First-principles data

monoclinic HfY$_{4}$N$_{5}$ [C2/m, #12], partner: Cu(001), face: (1 0 1) / r²SCAN+rVV10 / work of adhesion to Cu(001) by r2SCAN+rVV10: 2.01 J/m²